r²SCAN, against HSE06's band edges predicts that a Ca interstitial defect (Ca(i)) in ν-BDyO3 (No. 2) (remark: 4f levels left out) has a defect donor level below the conduction band edge of 1.57 eV and a depth ΔE of the deepest defect level from the closer of E_c and E_v of 1.57 eV.

r²SCAN, against HSE06's band edges gives a Si-on-P antisite (Si(P)) in Ca3P4Si2 (No. 14) a defect donor level below the conduction band edge of 1.51 eV, an acceptor level position above E_v of 0.58 eV and a depth ΔE of the deepest defect level from the closer of E_c and E_v of 0.58 eV.

a hydrogen-like model (on r²SCAN+rVV10's band mass) predicts that an Al interstitial defect (Al(i)) in ordered Mg0.2Hg0.8S (No. 119) (remark: a hydrogen-like estimate) has a defect donor level below the conduction band edge of 0.01 eV and a depth ΔE of the deepest defect level from the closer of E_c and E_v of 0.05 eV.

r²SCAN+rVV10, against HSE06's band edges gives N replacing O (N(O)) in Au2O10Se3 (No. 36) a defect donor level below the conduction band edge of 0.99 eV and a depth ΔE of the deepest defect level from the closer of E_c and E_v of 0.99 eV.

r²SCAN, against HSE06's band edges predicts that vanadium replacing Zr in N2OZr2 (No. 12) has a defect donor level below the conduction band edge of 0.93 eV, an acceptor level position above E_v of 2.38 eV and a depth ΔE of the deepest defect level from the closer of E_c and E_v of 0.93 eV.

a hydrogen-like model (on r²SCAN's band mass) gives As replacing Si (As(Si)) in 6H-CSi (No. 186) (remark: a hydrogen-like estimate) a defect donor level below the conduction band edge of 0.08 eV and a depth ΔE of the deepest defect level from the closer of E_c and E_v of 0.08 eV.

r²SCAN, against HSE06's band edges gives a Cu interstitial defect (Cu(i)) in Al3BN4 (No. 31) a defect donor level below the conduction band edge of 2.39 eV, an acceptor level position above E_v of 4.49 eV and a depth ΔE of the deepest defect level from the closer of E_c and E_v of 2.39 eV.